fcc Ni | r2SCAN | phonon contribution to the Helmholtz free energy (T = 50 K) 39 meV atom⁻¹ | phonon contribution to the Helmholtz free energy (T = 100 K) 38 meV atom⁻¹ | phonon contribution to the Helmholtz free energy (T = 200 K) 25 meV atom⁻¹ | phonon contribution to the Helmholtz free energy (T = 298 K) 2 meV atom⁻¹ | phonon contribution to the Helmholtz free energy (T = 600 K) -109 meV atom⁻¹ | phonon contribution to the Helmholtz free energy (T = 1000 K) -316 meV atom⁻¹
Cu2TaO4 (Cc) | r2SCAN | formation energy per atom -1.8 eV atom⁻¹
Hf2N2Te (P21/m) | r2SCAN | ρ 9.42 g/cc | cohesive energy per atom 6.56 eV atom⁻¹
ordered Ba0.5Ca0.5PtAs (P-3m1) | r2SCAN | color coordinate L* 72 | a* (CIELAB colour) 14 | CIELAB b* 12 | chroma (C*_ab) 19
HgIn6Te4 (P-1) | G₀W₀@r2SCAN | G0W0/r2SCAN relative band narrowing at E_F -1 % | occupied bandwidth from G₀W₀ on top of r²SCAN 8.05 eV | quasiparticle renormalization factor Z at E_F from G₀W₀ on top of r²SCAN 0.74
ordered Rb0.5K0.5Ba0.5Sr0.5Cl3 (R3) | r2SCAN (remark: doubtful) | hole effective mass (harmonic mean over directions) 6.038 m₀
K2Zn2AsP (P-6m2) | HSE06 | computed band gap 1.4 eV
chalcopyrite Ga0.5Al0.5As (I-42d) | HISS+SOC | computed direct gap E_g,dir 2.234 eV
YAsSe (Pnma), hole transport | HSE06 + spin-orbit coupling | maximum S²σ/τ at room temperature for abs(S) ≥ 100 μV/K 9.7 ×10¹⁰ W/(m K² s)
Ag3TeSe3Br (R3m) | r2SCAN+rVV10 shifted to the HSE06 gap | long-wavelength refractive index 2.69 | high-frequency relative permittivity 7.21 | refractive index at 589 nm 3.30 | birefringence Δn at long wavelengths 0.218 | birefringence (λ = 589 nm) 0.522 | absorption threshold for vertical transitions at α = 1 μm⁻¹ 1.98 eV
AgMgPdF6 (C2/c) | r2SCAN shifted to the HSE06 gap | long-wavelength refractive index 1.97 | high-frequency relative permittivity 3.89 | refractive index at 589 nm 1.98 | birefringence Δn at long wavelengths 0.246 | birefringence (λ = 589 nm) 0.586 | absorption threshold for vertical transitions at α = 1 μm⁻¹ 1.74 eV
La2Rh3Zn (R-3m) | r2SCAN | modulus of elasticity in shear 35.6 GPa | elastic modulus 96.9 GPa | Poisson's ratio σ 0.36 | ρ 9.54 g/cc | bulk modulus of elasticity 114 GPa | universal anisotropy index A^U 1.3
Ag2CdGeTe2Se2 (C2), n-type carriers | r2SCAN + spin-orbit coupling (remark: The undoped crystal's own electrons and holes change the coefficient by 10 μV/K or more up to 10¹⁸ per cm³ at 600 K and up to 10¹⁹ at 900 K, and the second set's often at heavier doping and lower temperature too. Those values hang on the gap, and on giving electrons and holes the same relaxation time. r2SCAN usually makes a gap too narrow. HSE06 gives these bands a gap of 0.67 eV) | maximum S²σ/τ at room temperature for abs(S) ≥ 100 μV/K 0.96 ×10¹⁰ W/(m K² s) | maximum S²σ/τ at 600 K for abs(S) ≥ 100 μV/K 3.7 ×10¹⁰ W/(m K² s)
Mg2Ni2H5 (P4/mmm) | r2SCAN | modulus of elasticity in shear 38 GPa | elastic modulus 102 GPa
BaSnS3 (Pnma) | r2SCAN+rVV10 | energy above the convex hull 0.0 meV atom⁻¹ | cohesive energy per atom 4.36 eV atom⁻¹ | ρ 4.79 g/cc | DFT+SOC formation energy -1.370 eV atom⁻¹ [observed: BaSnS3 (monoclinic): density = 4.14 g/cm³ (experimental)]
HgZn3S4 (P-43m) | r2SCAN (remark: signs depend on the cell's orientation) | second-harmonic generation coefficient d14 20.5 pm/V
Ba4Bi3InO12 (Im-3m) | HSE06 | computed E_gap with SO coupling 0.00 eV
YSe (100) covered by monoclinic MoO2 (010) | r2SCAN+rVV10 | separation work 2.02 J m⁻² | closest atomic contact across the interface 2.04 Å | V_CPD 3.38 eV
NaZrO3 (C2/m) | HSE06 (remark: doubtful) | electron effective mass 1.20 m₀
TiNb2B4 (Immm) | r2SCAN | mean atomic volume 10 Å³/atom
Hf2CN (R-3m) | r2SCAN | number of 5d electrons per hafnium atom in filled states 2.5 | occupied Hf 5d band center relative to the Fermi level -4.47 eV | number of 2p electrons per carbon atom in filled states 3.4 | occupied C 2p band center relative to the Fermi level -3.84 eV | number of 2p electrons per nitrogen atom in filled states 4.2 | occupied N 2p band center relative to the Fermi level -5.27 eV
La2CoTiS5 (Pnnm) | r2SCAN+rVV10 | computed band gap 0.4 eV
Ga6W11Te6S22 (P-6) | r2SCAN+rVV10 | mean atomic volume 22 Å³/atom
Y2Rh (C2/m) | r2SCAN | formation energy per atom -0.6 eV atom⁻¹
BaSe2 (C2221), temperature: 600, bands: hse06, carriers: electrons, doping: 19 | phonons at Γ and the response to a field (r2SCAN+rVV10) | static relative permittivity supplied to AMSET 10.8 | effective polar-mode energy E_po 16 meV
CuNbF6 (Fm-3m), n-type carriers | HSE06 + spin-orbit coupling (remark: The electrons are so heavy that they may hop rather than move in bands, which the calculation assumes) | thermopower S with 1e+18 carriers/cm³ at 600 K -874 uV/K | thermopower S with 1e+19 carriers/cm³ at 600 K -675 uV/K | thermopower S with 1e+20 carriers/cm³ at 600 K -477 uV/K | thermopower S with 1e+21 carriers/cm³ at 600 K -277 uV/K
Ce2Ru2Tl (Cmmm) | r2SCAN | modulus of elasticity in shear 29 GPa | elastic modulus 79 GPa
Hf2TaSn (P4/mmm) | r2SCAN | density of states at the Fermi energy 0.55 per eV per atom
monoclinic HfO2 (P21/c), S on O's site next to Sc on Hf's site | HSE06 (remark: S_O–Sc_Hf(+5) may not be converged; a level of S_O–Sc_Hf may be missing) | (5+/3+) CTL above the VBM 1.31 eV | (5+/3+) CTL below the CBM 4.38 eV
ordered Cd0.5Zn0.5O (Pna21) | r2SCAN | static dielectric constant ε_0 11
Ba3WP4 (Pbca) | r2SCAN+rVV10 | hole effective mass along [010] 1.4 m₀ | m*_h,∥c 2.3 m₀ | effective mass of holes in the a direction 2.5 m₀
ordered Sn1.5Si1.5N4 (Cc) | MACE-MPA-0 (machine-learned potential) | isotropic aggregate V_S 3.501 km/s | Debye temperature Θ_D from the average sound velocity 487.8 K